DFT results

- tungsten ruthenium nitride (WRu5N3) (P3m1): GGA-PBEsol lowest zone-center optical phonon frequency (negative if imaginary) -48.83 cm⁻¹
- BaMgAl intermetallic (I4/mmm), -1% uniaxial strain along [110]: PET-OMAD-S (machine-learned potential) lowest zone-center optical phonon frequency (negative if imaginary) 63.63 cm⁻¹
- ordered K0.5Rb1.5PtH2 (P-4m2): GGA-PBEsol lowest zone-center optical phonon frequency (negative if imaginary) 30.46 cm⁻¹, mean electronic dielectric constant ε∞ 3.482, static refractive index n(0) averaged over directions 1.866, Δn (ne − no) -0.002
- magnesium boron nitride (P63/m), at 6 GPa: GGA-PBEsol lowest zone-center optical phonon frequency (negative if imaginary) 245.5 cm⁻¹, mean κ_lat (T = 300 K) 20.21 W/(m·K), lattice thermal conductivity perpendicular to the c axis at 300 K 19.70 W/(m·K), lattice thermal conductivity in the c direction at 300 K 21.22 W/(m·K), mean κ_lat of the monoisotopic crystal at T = 300 K 20.98 W/(m·K)
- ordered Ga0.4Al0.6As (Cm), -0.8% uniaxial strain along [100]: r2SCAN meta-GGA lowest zone-center optical phonon frequency (negative if imaginary) 75.94 cm⁻¹
- 4H-zinc(II) sulfide: r2SCAN meta-GGA lowest zone-center optical phonon frequency (negative if imaginary) 57.07 cm⁻¹, mean electronic dielectric constant ε∞ 5.410, static refractive index n(0) averaged over directions 2.326, Δn (ne − no) 0.012; vs expt.: ZnS (cubic, F-43m): refractive index = 2.36 (polycrystal, at 600 nm, CVD, hot isostatically pressed, multispectral grade); ZnS (phase not stated): electronic permittivity = 5.13; ZnS (wurtzite, P63mc): size of the birefringence = 0.004 (single crystal, at 1400 nm)
- C8H16N2O8S2 (P-1), at 4 GPa: rVV10 lowest zone-center optical phonon frequency (negative if imaginary) 48.06 cm⁻¹
- InAl2NAs2 (Cm), at 8 GPa: r2SCAN meta-GGA lowest zone-center optical phonon frequency (negative if imaginary) 61.68 cm⁻¹
- CuAsS (Pmn21): SevenNet-l3i5 (machine-learned potential) lowest zone-center optical phonon frequency (negative if imaginary) 68.46 cm⁻¹
- yttrium cobalt ruthenium phosphide (Y2CoRu3P4) (C222), +2% biaxial strain in the (001) plane: HSE06 hybrid DFT lowest zone-center optical phonon frequency (negative if imaginary) 93.39 cm⁻¹
- Cu2TeBr6 (R-3), +2.4% uniaxial strain along [1-100], other dimensions held: r2SCAN+D3(BJ) lowest zone-center optical phonon frequency (negative if imaginary) 44.22 cm⁻¹
- ordered SrSe0.5Te0.5 (P4/nmm): r2SCAN meta-GGA lowest zone-center optical phonon frequency (negative if imaginary) -43.88 cm⁻¹, mean electronic dielectric constant ε∞ 4.905, static refractive index n(0) averaged over directions 2.215, Δn (ne − no) -0.011